formula; space group; case; functional; result
B6N6H10; C2/c; -; r2SCAN+rVV10; "mean Bader charge (B) 2.20 e; mean Bader charge (N) -1.99 e; mean Bader charge (H) -0.13 e"
CaPbF6 (calcium lead fluoride); Fm-3m; 4 GPa; DFT (LDA); calculated band gap 3.96 eV
SrSn3Se4 (strontium tin selenide); Pm; -; r2SCAN+rVV10; "electron density of states mass 0.44 m_e; effective density of conduction states at 300 K 7.4e+18 per cm³; distance to the next conduction band 0.27 eV; hole mass 0.27 m_e; hole density of states mass 0.40 m_e; effective density of valence states at 300 K 6.2e+18 per cm³"
ZrTa3C4; Pm-3m; -; PBEsol + spin-orbit coupling; resistivity at 300 K 17.0 μΩ cm
post-perovskite PtCaO3; -; -; DFT-HSE06; calculated band gap 3.11 eV
Sr-Rh-Au-Sn compound Sr2Rh4AuSn3; P-4m2; -; DFT-r2SCAN; "reflectance (450 nm) 50 %; reflectance (550 nm) 53 %; reflectance (633 nm) 57 %; reflectance (650 nm) 57 %"
Ir-Pd-Sn compound IrPdSn4; P4/mmm; -; DFT-r2SCAN; "reflectance (450 nm) 55 %; reflectance (550 nm) 56 %; reflectance (633 nm) 54 %; reflectance (650 nm) 54 %"
RbLaW2O8 (rubidium lanthanum tungsten oxide); C2/m; O_i, at the defect's most favorable μ limit; r2SCAN with HSE06 band edges; formation energy with Fermi level in mid gap 2.32 eV